First-principles data

compound  space group  method  unit cell volume [Å³]  number of atoms in the cell  volume per atom [Å³]
DyFe2Al10  Cmcm  PBE  811.7  52  15.61